At the DFT (r2SCAN) level, BaGaTeO6 in P-31c shows a 5p orbital population per Ba atom (occupied states) of 5.9, a Ba 5p-band center vs. EF (occupied states) of -9.91 eV, a 4s orbital population per Ga atom (occupied states) of 0.5, a Ga 4s-band center vs. EF (occupied states) of -5.52 eV, a 4p orbital population per Ga atom (occupied states) of 0.7 and a Ga 4p-band center vs. EF (occupied states) of -3.43 eV.

At the DFT (r2SCAN) level, LaCu2InSn intermetallic in P4/nmm shows a 5d orbital population per La atom (occupied states) of 2.2, a La 5d-band center vs. EF (occupied states) of -2.07 eV, a 4f orbital population per La atom (occupied states) of 0.1, a La 4f-band center vs. EF (occupied states) of -1.59 eV, a 3d orbital population per Cu atom (occupied states) of 9.7 and a Cu 3d-band center vs. EF (occupied states) of -3.14 eV.

At the r²SCAN+rVV10 level, C10H10BrNO3S in P-1 shows a 2p orbital population per C atom (occupied states) of 2.8, a normalized first moment of the occupied C 2p projected density of states about the VBM of -5.23 eV, a 1s orbital population per H atom (occupied states) of 0.7, a normalized first moment of the occupied H 1s projected density of states about the VBM of -5.57 eV, a 2p orbital population per O atom (occupied states) of 4.7 and a normalized first moment of the occupied O 2p projected density of states about the VBM of -3.83 eV.

At the DFT (r2SCAN) level, the zirconium nickel germanide ZrNiGe2 in P4/nmm shows a 4d orbital population per Zr atom (occupied states) of 3.2, a Zr 4d-band center vs. EF (occupied states) of -2.40 eV, a 3d orbital population per Ni atom (occupied states) of 8.8, a Ni 3d-band center vs. EF (occupied states) of -2.40 eV, a 4s orbital population per Ge atom (occupied states) of 1.4 and a Ge 4s-band center vs. EF (occupied states) of -8.88 eV.

According to DFT (r2SCAN), the calcium rhodium fluoride CaRhF6 in C2/m has a 4d orbital population per Rh atom (occupied states) of 6.6, a normalized first moment of the occupied Rh 4d projected density of states about the VBM of -3.31 eV, a 2p orbital population per F atom (occupied states) of 5.6 and a normalized first moment of the occupied F 2p projected density of states about the VBM of -3.64 eV.

At the r²SCAN+U level, lanthanum hexaferrite (LaFe12O19) in P6_3/mmc shows a 5d orbital population per La atom (occupied states) of 1.1, a normalized first moment of the occupied La 5d projected density of states about the VBM of -4.38 eV, a 4f orbital population per La atom (occupied states) of 0.2, a normalized first moment of the occupied La 4f projected density of states about the VBM of -3.48 eV, a 3d orbital population per Fe atom (occupied states) of 5.7 and a normalized first moment of the occupied Fe 3d projected density of states about the VBM of -6.70 eV.

According to DFT (r2SCAN), NiCoSb2S2 in P2_1 has a 5p orbital population per Sb atom (occupied states) of 3.0, a Sb 5p-band center vs. EF (occupied states) of -3.87 eV, a 3p orbital population per S atom (occupied states) of 4.6 and a S 3p-band center vs. EF (occupied states) of -4.52 eV.

At the DFT (r2SCAN) level, the vanadium boride V2B in Fddd shows a 3d orbital population per V atom (occupied states) of 3.9, a V 3d-band center vs. EF (occupied states) of -1.96 eV, a 2p orbital population per B atom (occupied states) of 2.7 and a B 2p-band center vs. EF (occupied states) of -3.48 eV.

According to DFT (r2SCAN), FeIr8 intermetallic in I4/mmm has a 3d orbital population per Fe atom (occupied states) of 6.5, a Fe 3d-band center vs. EF (occupied states) of -3.57 eV, a 5d orbital population per Ir atom (occupied states) of 7.9 and an Ir 5d-band center vs. EF (occupied states) of -3.90 eV.

At the DFT (r2SCAN) level, the lanthanum gold nitride LaAuN in P4/nmm shows a 5d orbital population per La atom (occupied states) of 1.6, a La 5d-band center vs. EF (occupied states) of -2.35 eV, a 4f orbital population per La atom (occupied states) of 0.2, a La 4f-band center vs. EF (occupied states) of -1.56 eV, a 5d orbital population per Au atom (occupied states) of 9.6 and an Au 5d-band center vs. EF (occupied states) of -3.90 eV.

According to DFT (r2SCAN), the barium strontium fluoride Ba2SrF6 in Immm has a 5p orbital population per Ba atom (occupied states) of 5.9, a normalized first moment of the occupied Ba 5p projected density of states about the VBM of -8.08 eV, a 2p orbital population per F atom (occupied states) of 5.8 and a normalized first moment of the occupied F 2p projected density of states about the VBM of -0.71 eV.

According to DFT (r2SCAN), TiNb6Pt intermetallic in Amm2 has a 3d orbital population per Ti atom (occupied states) of 2.8, a Ti 3d-band center vs. EF (occupied states) of -1.38 eV, a 4d orbital population per Nb atom (occupied states) of 4.3, a Nb 4d-band center vs. EF (occupied states) of -1.78 eV, a 5d orbital population per Pt atom (occupied states) of 8.7 and a Pt 5d-band center vs. EF (occupied states) of -4.22 eV.

According to r²SCAN+rVV10, cubic caesium potassium antimonide has a 5p orbital population per Cs atom (occupied states) of 6.0, a normalized first moment of the occupied Cs 5p projected density of states about the VBM of -10.06 eV, a 3p orbital population per K atom (occupied states) of 6.0, a normalized first moment of the occupied K 3p projected density of states about the VBM of -14.86 eV, a 5s orbital population per Sb atom (occupied states) of 1.8 and a normalized first moment of the occupied Sb 5s projected density of states about the VBM of -7.23 eV.

At the r²SCAN+rVV10 level, C10H16Cl2N2O4 in P21/c shows a 2p orbital population per N atom (occupied states) of 3.2, a normalized first moment of the occupied N 2p projected density of states about the VBM of -7.34 eV, a 3p orbital population per Cl atom (occupied states) of 5.1 and a normalized first moment of the occupied Cl 3p projected density of states about the VBM of -3.65 eV.

According to DFT (r2SCAN), Ca2ZnP2 in P63/mmc has a 3d orbital population per Zn atom (occupied states) of 10, a normalized first moment of the occupied Zn 3d projected density of states about the VBM of -7.94 eV, a 3p orbital population per P atom (occupied states) of 4.9 and a normalized first moment of the occupied P 3p projected density of states about the VBM of -1.91 eV.

According to DFT (r2SCAN), K4AgCd3F12 in Im-3m has a 3p orbital population per K atom (occupied states) of 6.0, a normalized first moment of the occupied K 3p projected density of states about the VBM of -12.48 eV, a 4d orbital population per Ag atom (occupied states) of 9.3, a normalized first moment of the occupied Ag 4d projected density of states about the VBM of -2.87 eV, a 4d orbital population per Cd atom (occupied states) of 9.9 and a normalized first moment of the occupied Cd 4d projected density of states about the VBM of -6.38 eV.

At the DFT (r2SCAN) level, face-centered cubic hafnium metal shows a 5d orbital population per Hf atom (occupied states) of 3.0 and a Hf 5d-band center vs. EF (occupied states) of -1.54 eV.

At the DFT (r2SCAN) level, caesium dihydrogen phosphate (CsH2PO4) in P2_1/c shows a 5p orbital population per Cs atom (occupied states) of 6.0, a normalized first moment of the occupied Cs 5p projected density of states about the VBM of -5.74 eV, a 1s orbital population per H atom (occupied states) of 0.4, a normalized first moment of the occupied H 1s projected density of states about the VBM of -7.73 eV, a 3p orbital population per P atom (occupied states) of 1.1 and a normalized first moment of the occupied P 3p projected density of states about the VBM of -5.02 eV.

At the r²SCAN+rVV10 level, C12H2AgBr2N4 in P-1 shows a 1s orbital population per H atom (occupied states) of 0.6, a normalized first moment of the occupied H 1s projected density of states about the VBM of -6.66 eV, a 4p orbital population per Br atom (occupied states) of 4.9 and a normalized first moment of the occupied Br 4p projected density of states about the VBM of -3.31 eV.

At the r²SCAN+U level, vanadium(IV) carbonate (V(CO3)2) in P2_1/c shows a 3d orbital population per V atom (occupied states) of 2.9, a normalized first moment of the occupied V 3d projected density of states about the VBM of -3.40 eV, a 2p orbital population per C atom (occupied states) of 1.4, a normalized first moment of the occupied C 2p projected density of states about the VBM of -6.72 eV, a 2p orbital population per O atom (occupied states) of 4.7 and a normalized first moment of the occupied O 2p projected density of states about the VBM of -3.98 eV.

At the r²SCAN+rVV10 level, double perovskite Cs2KScCl6 shows a 5p orbital population per Cs atom (occupied states) of 6.0, a normalized first moment of the occupied Cs 5p projected density of states about the VBM of -6.00 eV, a 3p orbital population per K atom (occupied states) of 6.0, a normalized first moment of the occupied K 3p projected density of states about the VBM of -10.88 eV, a 3d orbital population per Sc atom (occupied states) of 1.5 and a 3p orbital population per Cl atom (occupied states) of 5.6.

At the r²SCAN+rVV10 level, C10H10N4S in P-1 shows a 3p orbital population per S atom (occupied states) of 4.4 and a normalized first moment of the occupied S 3p projected density of states about the VBM of -1.65 eV.

At the r²SCAN+rVV10 level, Cs3Pa2Se5F2 in I4/mmm shows a 4p orbital population per Se atom (occupied states) of 4.6, a Se 4p-band center vs. EF (occupied states) of -2.69 eV, a 2p orbital population per F atom (occupied states) of 5.5 and a F 2p-band center vs. EF (occupied states) of -6.70 eV.

According to r²SCAN+U, V6O13 in C2/m has a 3d orbital population per V atom (occupied states) of 2.9, a V 3d-band center vs. EF (occupied states) of -4.42 eV, a 2p orbital population per O atom (occupied states) of 4.8 and an O 2p-band center vs. EF (occupied states) of -4.35 eV.

According to r²SCAN+U+rVV10, BaMnO2At in Cmcm has a 5p orbital population per Ba atom (occupied states) of 5.9, a normalized first moment of the occupied Ba 5p projected density of states about the VBM of -11.61 eV, a 3d orbital population per Mn atom (occupied states) of 5.0, a normalized first moment of the occupied Mn 3d projected density of states about the VBM of -3.73 eV, a 2p orbital population per O atom (occupied states) of 5.2 and a normalized first moment of the occupied O 2p projected density of states about the VBM of -2.96 eV.

At the DFT (r2SCAN) level, Fe5Co3 in R-3m shows a 3d orbital population per Fe atom (occupied states) of 6.7, a Fe 3d-band center vs. EF (occupied states) of -2.85 eV, a 3d orbital population per Co atom (occupied states) of 7.8 and a Co 3d-band center vs. EF (occupied states) of -2.68 eV.

According to DFT (r2SCAN), HfCrCo intermetallic in Imma has a 5d orbital population per Hf atom (occupied states) of 3.1, a Hf 5d-band center vs. EF (occupied states) of -2.32 eV, a 3d orbital population per Cr atom (occupied states) of 5.1, a Cr 3d-band center vs. EF (occupied states) of -2.13 eV, a 3d orbital population per Co atom (occupied states) of 7.9 and a Co 3d-band center vs. EF (occupied states) of -1.88 eV.

At the r²SCAN+U level, huntite-type lanthanum ferroborate shows a 5d orbital population per La atom (occupied states) of 1.1, a normalized first moment of the occupied La 5d projected density of states about the VBM of -3.40 eV, a 4f orbital population per La atom (occupied states) of 0.2, a normalized first moment of the occupied La 4f projected density of states about the VBM of -2.41 eV, a 3d orbital population per Fe atom (occupied states) of 5.6 and a normalized first moment of the occupied Fe 3d projected density of states about the VBM of -5.93 eV.

According to r²SCAN+rVV10, C12H4Cl8CrN2 in C2/c has a 1s orbital population per H atom (occupied states) of 0.7, a normalized first moment of the occupied H 1s projected density of states about the VBM of -6.07 eV, a 3p orbital population per Cl atom (occupied states) of 5.1 and a normalized first moment of the occupied Cl 3p projected density of states about the VBM of -3.09 eV.

According to DFT (r2SCAN), Co2Ni2Ga intermetallic in R-3m has a 4p orbital population per Ga atom (occupied states) of 2.8 and a Ga 4p-band center vs. EF (occupied states) of -4.22 eV.

According to DFT (r2SCAN), MgRh6Ge3P in P-6m2 has a 4d orbital population per Rh atom (occupied states) of 8.4, a Rh 4d-band center vs. EF (occupied states) of -2.79 eV, a 4s orbital population per Ge atom (occupied states) of 1.4, a Ge 4s-band center vs. EF (occupied states) of -9.42 eV, a 4p orbital population per Ge atom (occupied states) of 2.8 and a Ge 4p-band center vs. EF (occupied states) of -4.04 eV.

According to DFT (r2SCAN), Sc4Ir2PtZn intermetallic in R-3m has a 3d orbital population per Sc atom (occupied states) of 1.9, a Sc 3d-band center vs. EF (occupied states) of -2.76 eV, a 5d orbital population per Ir atom (occupied states) of 8.1, an Ir 5d-band center vs. EF (occupied states) of -2.99 eV, a 5d orbital population per Pt atom (occupied states) of 8.9 and a Pt 5d-band center vs. EF (occupied states) of -4.10 eV.